When p-type conduction in Ag2CdSiSe3S in No. 8 is calculated with r2SCAN with spin–orbit coupling (remark: The undoped crystal's own electrons and holes change the coefficient by 10 μV/K or more up to 10¹⁸ per cm³ at 900 K, and the second set's often at heavier doping and lower temperature too. Those values hang on the gap, and on giving electrons and holes the same relaxation time. r2SCAN usually makes a gap too narrow. HSE06 gives these bands a gap of 1.51 eV), the thermopower at 900 K for a doping level of 1e+18 cm⁻³ is 551 μV/K, the thermopower at 900 K for a doping level of 1e+19 cm⁻³ is 514 μV/K, the thermopower at 900 K for a doping level of 1e+20 cm⁻³ is 322 μV/K and the thermopower at 900 K for a doping level of 1e+21 cm⁻³ is 149 μV/K.

We ran HSE06 with spin–orbit coupling on electrons in Ba3Te2Se in P-3m1 and found that its thermopower at 900 K for a doping level of 1e+18 cm⁻³ is -631 μV/K, its thermopower at 900 K for a doping level of 1e+19 cm⁻³ is -433 μV/K, its thermopower at 900 K for a doping level of 1e+20 cm⁻³ is -240 μV/K and its thermopower at 900 K for a doping level of 1e+21 cm⁻³ is -78 μV/K.

We ran r2SCAN with spin–orbit coupling on electrons as charge carriers in La2Ti2O7 in No. 36 and found that its thermopower at 900 K for a doping level of 1e+18 cm⁻³ is -749 μV/K, its thermopower at 900 K for a doping level of 1e+19 cm⁻³ is -551 μV/K, its thermopower at 900 K for a doping level of 1e+20 cm⁻³ is -354 μV/K and its thermopower at 900 K for a doping level of 1e+21 cm⁻³ is -167 μV/K.

When electrons as charge carriers in Cu2HgSiSe2S2 in No. 5 is calculated with HSE06 with spin–orbit coupling, the thermopower at 900 K for a doping level of 1e+18 cm⁻³ is -427 μV/K, the thermopower at 900 K for a doping level of 1e+19 cm⁻³ is -240 μV/K and the thermopower at 900 K for a doping level of 1e+20 cm⁻³ is -120 μV/K.

We ran r2SCAN with spin–orbit coupling on electrons as charge carriers in ZnAl2Se4 in No. 227 and found that its thermopower at 900 K for a doping level of 1e+18 cm⁻³ is -626 μV/K, its thermopower at 900 K for a doping level of 1e+19 cm⁻³ is -429 μV/K, its thermopower at 900 K for a doping level of 1e+20 cm⁻³ is -238 μV/K and its thermopower at 900 K for a doping level of 1e+21 cm⁻³ is -86 μV/K.

When electrons in KAu(SO4)2 in C2/c is calculated with r2SCAN with spin–orbit coupling (remark: The electrons are so heavy that they may hop rather than move in bands, which the calculation assumes), the thermopower at 900 K for a doping level of 1e+18 cm⁻³ is -809 μV/K, the thermopower at 900 K for a doping level of 1e+19 cm⁻³ is -610 μV/K, the thermopower at 900 K for a doping level of 1e+20 cm⁻³ is -411 μV/K and the thermopower at 900 K for a doping level of 1e+21 cm⁻³ is -207 μV/K.

We ran HSE06 with spin–orbit coupling on p-type conduction in AsSe2 in No. 5 and found that its thermopower at 900 K for a doping level of 1e+18 cm⁻³ is 665 μV/K, its thermopower at 900 K for a doping level of 1e+19 cm⁻³ is 467 μV/K, its thermopower at 900 K for a doping level of 1e+20 cm⁻³ is 272 μV/K and its thermopower at 900 K for a doping level of 1e+21 cm⁻³ is 104 μV/K.

When electrons as charge carriers in CaPdTe in No. 194 is calculated with r2SCAN with spin–orbit coupling (remark: The undoped crystal's own electrons and holes change the coefficient by 10 μV/K or more up to 10¹⁸ per cm³ at 300 K, up to 10¹⁹ at 600 K and up to 10²⁰ at 900 K, and the second set's often at heavier doping and lower temperature too. Those values, of which some even have their sign reversed, hang on the gap, and on giving electrons and holes the same relaxation time. r2SCAN usually makes a gap too narrow. HSE06 gives these bands a gap of 0.14 eV), the thermopower at 900 K for a doping level of 1e+18 cm⁻³ is 48 μV/K, the thermopower at 900 K for a doping level of 1e+19 cm⁻³ is 17 μV/K, the thermopower at 900 K for a doping level of 1e+20 cm⁻³ is -206 μV/K and the thermopower at 900 K for a doping level of 1e+21 cm⁻³ is -208 μV/K.

When electrons as charge carriers in PdGeS3 in No. 12 is calculated with HSE06 with spin–orbit coupling, the thermopower at 900 K for a doping level of 1e+18 cm⁻³ is -680 μV/K, the thermopower at 900 K for a doping level of 1e+19 cm⁻³ is -483 μV/K, the thermopower at 900 K for a doping level of 1e+20 cm⁻³ is -291 μV/K and the thermopower at 900 K for a doping level of 1e+21 cm⁻³ is -134 μV/K.

We ran HSE06 with spin–orbit coupling on electrons as charge carriers in ZrTe3 in No. 11 and found that its thermopower at 900 K for a doping level of 1e+18 cm⁻³ is -52 μV/K, its thermopower at 900 K for a doping level of 1e+19 cm⁻³ is -52 μV/K, its thermopower at 900 K for a doping level of 1e+20 cm⁻³ is -50 μV/K and its thermopower at 900 K for a doping level of 1e+21 cm⁻³ is -31 μV/K.

We ran HSE06 with spin–orbit coupling on p-type conduction in BaCaZnSb2 in No. 36 and found that its thermopower at 900 K for a doping level of 1e+18 cm⁻³ is -3 μV/K, its thermopower at 900 K for a doping level of 1e+19 cm⁻³ is 237 μV/K, its thermopower at 900 K for a doping level of 1e+20 cm⁻³ is 176 μV/K and its thermopower at 900 K for a doping level of 1e+21 cm⁻³ is 56 μV/K.

We ran HSE06 with spin–orbit coupling on electrons as charge carriers in Cu2ZnSnTe2Se2 in No. 5 and found that its thermopower at 900 K for a doping level of 1e+18 cm⁻³ is -258 μV/K, its thermopower at 900 K for a doping level of 1e+19 cm⁻³ is -312 μV/K and its thermopower at 900 K for a doping level of 1e+20 cm⁻³ is -160 μV/K.

When electrons in TaRuP in Pnma is calculated with r2SCAN with spin–orbit coupling (remark: The undoped crystal's own electrons and holes change the coefficient by 10 μV/K or more up to 10²¹ per cm³ at 300 K, up to 10²¹ at 600 K and up to 10²¹ at 900 K, and the second set's often at heavier doping and lower temperature too. Those values hang on the overlap, and on giving electrons and holes the same relaxation time. r2SCAN can close a real gap. HSE06 gives these bands no gap), the thermopower at 900 K for a doping level of 1e+18 cm⁻³ is -5 μV/K, the thermopower at 900 K for a doping level of 1e+19 cm⁻³ is -5 μV/K, the thermopower at 900 K for a doping level of 1e+20 cm⁻³ is -6 μV/K and the thermopower at 900 K for a doping level of 1e+21 cm⁻³ is -10 μV/K.

When electrons as charge carriers in TlAgS in No. 62 is calculated with HSE06 with spin–orbit coupling, the thermopower at 900 K for a doping level of 1e+18 cm⁻³ is -520 μV/K, the thermopower at 900 K for a doping level of 1e+19 cm⁻³ is -345 μV/K, the thermopower at 900 K for a doping level of 1e+20 cm⁻³ is -165 μV/K and the thermopower at 900 K for a doping level of 1e+21 cm⁻³ is -93 μV/K.

When p-type conduction in orthorhombic Ca2Si is calculated with HSE06 with spin–orbit coupling, the thermopower at 900 K for a doping level of 1e+18 cm⁻³ is 143 μV/K, the thermopower at 900 K for a doping level of 1e+19 cm⁻³ is 389 μV/K, the thermopower at 900 K for a doping level of 1e+20 cm⁻³ is 214 μV/K and the thermopower at 900 K for a doping level of 1e+21 cm⁻³ is 80 μV/K.

When electrons in wurtzite ZnS in P63mc is calculated with r2SCAN with spin–orbit coupling, the thermopower at 900 K for a doping level of 1e+18 cm⁻³ is -434 μV/K, the thermopower at 900 K for a doping level of 1e+19 cm⁻³ is -241 μV/K and the thermopower at 900 K for a doping level of 1e+20 cm⁻³ is -89 μV/K.

We ran r2SCAN with spin–orbit coupling on electrons in YbCdSn in P-62m (remark: The undoped crystal's own electrons and holes change the coefficient by 10 μV/K or more up to 10²⁰ per cm³ at 300 K, up to 10²¹ at 600 K and up to 10²¹ at 900 K, and the second set's often at heavier doping and lower temperature too. Those values hang on the overlap, and on giving electrons and holes the same relaxation time. r2SCAN can close a real gap) and found that its thermopower at 900 K for a doping level of 1e+18 cm⁻³ is -100 μV/K, its thermopower at 900 K for a doping level of 1e+19 cm⁻³ is -100 μV/K, its thermopower at 900 K for a doping level of 1e+20 cm⁻³ is -99 μV/K and its thermopower at 900 K for a doping level of 1e+21 cm⁻³ is -88 μV/K.

When electrons in CuSiAsS in R3m is calculated with HSE06 with spin–orbit coupling, the thermopower at 900 K for a doping level of 1e+18 cm⁻³ is -599 μV/K, the thermopower at 900 K for a doping level of 1e+19 cm⁻³ is -449 μV/K, the thermopower at 900 K for a doping level of 1e+20 cm⁻³ is -259 μV/K and the thermopower at 900 K for a doping level of 1e+21 cm⁻³ is -114 μV/K.

When p-type conduction in Ge2SiS4 in No. 14 is calculated with r2SCAN with spin–orbit coupling, the thermopower at 900 K for a doping level of 1e+18 cm⁻³ is 740 μV/K, the thermopower at 900 K for a doping level of 1e+19 cm⁻³ is 542 μV/K, the thermopower at 900 K for a doping level of 1e+20 cm⁻³ is 343 μV/K and the thermopower at 900 K for a doping level of 1e+21 cm⁻³ is 148 μV/K.

We ran HSE06 with spin–orbit coupling on p-type conduction in SrThBr6 in No. 51 and found that its thermopower at 900 K for a doping level of 1e+18 cm⁻³ is 714 μV/K, its thermopower at 900 K for a doping level of 1e+19 cm⁻³ is 516 μV/K, its thermopower at 900 K for a doping level of 1e+20 cm⁻³ is 321 μV/K and its thermopower at 900 K for a doping level of 1e+21 cm⁻³ is 141 μV/K.

When electrons as charge carriers in RbAlF4 in No. 123 is calculated with HSE06 with spin–orbit coupling, the thermopower at 900 K for a doping level of 1e+18 cm⁻³ is -547 μV/K, the thermopower at 900 K for a doping level of 1e+19 cm⁻³ is -350 μV/K and the thermopower at 900 K for a doping level of 1e+20 cm⁻³ is -166 μV/K.

When p-type conduction in TmCuGe in No. 194 is calculated with HSE06, the thermopower at 900 K for a doping level of 1e+18 cm⁻³ is -28 μV/K, the thermopower at 900 K for a doping level of 1e+19 cm⁻³ is -28 μV/K, the thermopower at 900 K for a doping level of 1e+20 cm⁻³ is -27 μV/K and the thermopower at 900 K for a doping level of 1e+21 cm⁻³ is -16 μV/K.

We ran HSE06 with spin–orbit coupling on electrons as charge carriers in SrSi(AsO4)2 in No. 12 and found that its thermopower at 900 K for a doping level of 1e+18 cm⁻³ is -538 μV/K, its thermopower at 900 K for a doping level of 1e+19 cm⁻³ is -342 μV/K and its thermopower at 900 K for a doping level of 1e+20 cm⁻³ is -159 μV/K.

We ran r2SCAN with spin–orbit coupling on electrons in NaLuS2 in R-3m and found that its thermopower at 900 K for a doping level of 1e+18 cm⁻³ is -681 μV/K, its thermopower at 900 K for a doping level of 1e+19 cm⁻³ is -483 μV/K, its thermopower at 900 K for a doping level of 1e+20 cm⁻³ is -288 μV/K and its thermopower at 900 K for a doping level of 1e+21 cm⁻³ is -120 μV/K.